DFT results

Al2 In1 P3 in No. 156 by PBEsol -> cell volume (Z = 1) 131.8 Å³, volume per atom 21.97 Å³
N3 Sc2 Zr1 in No. 71 by r2SCAN+D3(BJ) -> cell volume 137.4 Å³, number of atoms in the cell 12
Ge1 Si1 in No. 187 by PBE -> cell volume 88.31 Å³, number of formula units Z 2
Ti3AlN2 MAX phase by r2SCAN -> cell volume (Z = 2) 142.2 Å³
Ni7 P4 in No. 187 by r2SCAN -> cell volume 124.7 Å³, number of atoms in the cell 11
CoSnF6·6H2O in No. 2 by r2SCAN+U+rVV10 -> cell volume (26 atoms) 268.3 Å³
NiPtSi2 in P4mm by r2SCAN -> cell volume (Z = 1) 52.20 Å³, volume per atom 13.05 Å³
Co1 Ge2 La1 Mn1 in No. 119 by PBEsol -> cell volume 171.1 Å³, number of formula units Z 2
K3Cu3As2S6 in R32 by HSE06 -> cell volume (hexagonal axes) 1445 Å³, number of atoms in the cell 42, volume per atom 34.40 Å³
WBS4 in P21 by r2SCAN+rVV10 -> cell volume (Z = 8) 934.1 Å³, volume per atom 19.46 Å³
Co3 Ni2 in No. 166 by PBEsol -> cell volume (hexagonal axes) 155.9 Å³, number of formula units Z 3
Ag1 Al1 La1 Sr1 in No. 216 by LAK -> cell volume (Z = 4) 487.1 Å³, volume per atom 30.44 Å³
Ag7 S1 Te3 in No. 8 by r2SCAN -> cell volume 533.5 Å³, number of atoms in the cell 22
Au1 Cu1 Pt4 in No. 123 by r2SCAN -> cell volume 90.14 Å³, number of formula units Z 1
B18 Ba2 Ca7 S36 in No. 147 by HSE06 -> cell volume (Z = 1) 1376 Å³, volume per atom 21.84 Å³
Al1 Be1 Na3 O8 Si2 in No. 18 by r2SCAN -> cell volume (Z = 2) 357.6 Å³, volume per atom 11.92 Å³